DFT results

Crystal & Symmetry & Functional & Result \\
\hline
PuAcCs$_{2}$S$_{4}$ & No. 10 & r²SCAN+rVV10 & magnetic moment 0.62 Bohr magnetons per atom \\
SnLa$_{6}$S$_{5}$ & No. 12 & r²SCAN+rVV10 & reflectivity for light of wavelength 450 nm 26 %; reflectivity for light of wavelength 550 nm 26 %; reflectivity for light of wavelength 633 nm 36 %; reflectivity for light of wavelength 650 nm 37 % \\